Simulation summary

r²SCAN+rVV10 gives niobium ditelluride [R-3m] a cell volume V (hexagonal axes, 18 atoms) of 497.2 Å³.
DFT (r2SCAN) gives Cs3Li2F5 [I4/mmm] a cell volume V of 375.0 Å³ and a number of formula units Z of 2.